Computed values

Formula; Space group; Method; Result
wurtzite GaN; P63mc; HSEsol; "unit cell volume 44.48 Å³; number of formula units Z 2"
Gd2IrTe; Cmcm, #63; r²SCAN+rVV10; "cell volume 412.6 Å³; number of atoms in the cell 16; volume per atom 25.79 Å³"
magnesium chloride diammoniate (Mg(NH3)2Cl2); Imma, #74; r²SCAN+rVV10; "unit cell volume (44 atoms) 484.0 Å³; volume per atom 11.00 Å³"
Ti8Cu3Ag; P4/mmm, #123; DFT-r2SCAN; "conventional cell volume 188.0 Å³; number of atoms in the cell 12"
TiWGe2Si2; C2, #5; DFT-HSE06; "unit cell volume 174.7 Å³; number of atoms in the cell 12"
scheelite-type potassium periodate; -; r²SCAN+rVV10; "volume of the unit cell 397.4 Å³; number of atoms in the cell 24"
Li2HCl; R-3m, #166; MACE-MPA-0 (machine-learned potential); "volume of the conventional unit cell (hexagonal axes) 159.8 Å³; number of formula units Z 3; volume per atom 13.32 Å³"
samarium orthoantimonate (SmSbO4); P2_1/c, #14; r²SCANh; "volume of the unit cell 309.1 Å³; number of atoms in the cell 24"
PdSe; P63/mmc; DFT-r2SCAN; "volume of the conventional unit cell 73.69 Å³; number of atoms in the cell 4"
SrCoSc2S6; P6_3/mcm, #193; DFT-r2SCAN; "unit cell volume 489.6 Å³; number of atoms in the cell 20"
Zr4GeC2; Cmcm; r²SCAN+rVV10; volume of the unit cell (Z = 4) 455.3 Å³
HfZrN; Pmn2_1, #31; MACE-MPA-0 (machine-learned potential); volume of the unit cell (6 atoms) 94.64 Å³
BaAg2GeSi; I4mm, #107; DFT-r2SCAN; unit-cell volume (10 atoms) 223.3 Å³
D022 NbNi3; -; OFR2; "unit cell volume 95.50 Å³; number of atoms in the cell 8; volume per atom 11.94 Å³"
Si5C3; I-42m, #121; optB88-vdW; "unit cell volume 207.0 Å³; number of atoms in the cell 16"
Hg3Zn3S2Se4; Cm, #8; DFT-PBEsol; unit-cell volume (24 atoms) 585.7 Å³